Calculated properties

- NiInTiS3 (P21/m): r2SCAN meta-GGA bulk/shear modulus ratio 1.52, P-wave velocity V<sub>P</sub> 3.88 km s⁻¹, transverse elastic wave velocity v<sub>t</sub> 2.30 km s⁻¹, Debye velocity 2.54 km s⁻¹, Debye temperature (Θ<sub>D</sub>) 281 K, κ<sub>min</sub> 0.65 W m⁻¹ K⁻¹
- monoclinic Mo<sub>3</sub>NbV<sub>6</sub> (P2<sub>1</sub>/m, #11): r2SCAN meta-GGA magnetic moment at the Nb site -0.07 μB
- tetragonal ordered Mg<sub>0.2</sub>Zn<sub>0.8</sub>Te (I-4m2, #119), temperature: 300, mass of: Mg, mass: 65.4: Boltzmann equation in r²SCAN+rVV10, with Mg's mass set to 65.4 directionally averaged κ<sub>L</sub> at 300 K from the r2SCAN phonon BTE with one element's mass altered 11.32 W m⁻¹ K⁻¹, maximum directional κ<sub>L</sub> at 300 K from the r2SCAN phonon Boltzmann transport equation with one element's mass modified 12.86 W m⁻¹ K⁻¹, smallest principal component of the lattice thermal conductivity tensor at 300 K from the Boltzmann transport equation with r²SCAN and a modified mass for one element 8.22 W m⁻¹ K⁻¹, ratio of maximum to minimum directional lattice thermal conductivity at 300 K from the Boltzmann transport equation with r2SCAN and an altered atomic mass for one element 1.56, isotopically pure average lattice thermal conductivity at 300 K (r2SCAN, BTE, one element's mass changed) 11.65 W m⁻¹ K⁻¹, average phonon linewidth-to-frequency ratio at 300 K from the r2SCAN Boltzmann transport equation with the mass of one element modified 1.08 %
- orthorhombic Au<sub>5</sub>In<sub>3</sub> (Cmmm, #65): r2SCAN meta-GGA hyperbolic spectral bandwidth Δ(ħω) 0.00 eV, average imaginary part of the interband relative permittivity (800–2500 nm) 41